[r²SCAN] SiO2 in P6322: powder d = 0.00 pm/V, largest d with pump and harmonic polarised alike = 0.00 pm/V
[r²SCAN] monoclinic CdZn2Se3 in Cc, No. 9: powder d = 21.4 pm/V, largest d with pump and harmonic polarised alike = 29.6 pm/V, Miller ratio = 0.131 pm/V
[r²SCAN] Mg4P6ON12 in I-43m: powder d = 2.22 pm/V, largest d with pump and harmonic polarised alike = 3.04 pm/V, refractive index = 1.907, Miller ratio = 0.121 pm/V
[r²SCAN] orthorhombic AlNbO4 in Pnc2, No. 30: powder d = 1.72 pm/V, largest d with pump and harmonic polarised alike = 3.54 pm/V, Miller ratio = 0.035 pm/V
[r²SCAN] orthorhombic ordered CdTe0.75S0.25 in Pmm2, No. 25: powder d = 42.4 pm/V, largest d with pump and harmonic polarised alike = 61.4 pm/V, Miller ratio = 0.183 pm/V
[r²SCAN] Mg3Si2O5(OH)4 in P31m: powder d = 0.45 pm/V, largest d with pump and harmonic polarised alike = 0.96 pm/V, Miller ratio = 0.146 pm/V
[r²SCAN] CaNb2F12 in C2: powder d = 0.07 pm/V, largest d with pump and harmonic polarised alike = 0.11 pm/V, Miller ratio = 0.035 pm/V
[r²SCAN] ZrSnGe2O7 in C2: powder d = 3.34 pm/V, largest d with pump and harmonic polarised alike = 7.00 pm/V, Miller ratio = 0.101 pm/V
[r²SCAN] triclinic Al3Si2O7(OH)3 in P-1, No. 2: powder d = 0.00 pm/V, largest d with pump and harmonic polarised alike = 0.00 pm/V